Crystal	Theory	Result	experimental value
junction between SrSnO₃ and LaInO₃ grown on LaInO₃(001)	a dielectric-dependent hybrid+SOC	VBM of SrSnO₃ relative to LaInO₃ -0.650 eV; computed bandgap of SrSnO₃ 3.94 eV; computed bandgap of LaInO₃ 4.78 eV	-
junction between AlAs and Ge grown on Ge(110)	HSE06+SOC	VBM of AlAs relative to Ge -1.26 eV; computed bandgap of AlAs 1.97 eV; computed bandgap of Ge 0.716 eV	the interface of Ge with AlAs: valence band offset = 0.95 eV (Ge's edge is the higher)